First-principles data

The 119Sn Mössbauer spectrum of ScCuSn (P63mc) was studied in r2SCAN meta-GGA, where its Sn isomer shift δ (vs. CaSnO<sub>3</sub> or SnO<sub>2</sub>) equals 1.60 mm/s, its ΔE<sub>Q</sub>(Sn) equals -0.57 mm/s, its EFG tensor eigenvalue V<sub>zz</sub> for Sn equals 6.82 ×10²¹ V/m² and its (V<sub>xx</sub> − V<sub>yy</sub>)/V<sub>zz</sub> at the Sn site equals 0.00.

Within r2SCAN meta-GGA, recoil-free γ-ray resonance absorption by tin-119 in SnIn<sub>3</sub> (P4/mmm) is found to have a Sn isomer shift δ (vs. CaSnO<sub>3</sub> or SnO<sub>2</sub>) of 2.84 mm/s, a ΔE<sub>Q</sub>(Sn) of 0.20 mm/s, an EFG tensor eigenvalue V<sub>zz</sub> for Sn of -2.38 ×10²¹ V/m² and a (V<sub>xx</sub> − V<sub>yy</sub>)/V<sub>zz</sub> at the Sn site of 0.00.

Recoil-free γ-ray resonance absorption by tin-119 in SnRh<sub>2</sub>Mg (Fm-3m) was studied in r2SCAN meta-GGA, where its Sn isomer shift δ (vs. CaSnO<sub>3</sub> or SnO<sub>2</sub>) equals 1.23 mm/s and its ΔE<sub>Q</sub>(Sn) equals 0.00 mm/s.

Within r2SCAN meta-GGA, recoil-free γ-ray resonance absorption by tin-119 in SnPt<sub>2</sub>SrGe (P4/nmm) is found to have a Sn isomer shift δ (vs. CaSnO<sub>3</sub> or SnO<sub>2</sub>) of 1.71 mm/s, a ΔE<sub>Q</sub>(Sn) of 1.02 mm/s, an EFG tensor eigenvalue V<sub>zz</sub> for Sn of -12.3 ×10²¹ V/m² and a (V<sub>xx</sub> − V<sub>yy</sub>)/V<sub>zz</sub> at the Sn site of 0.00.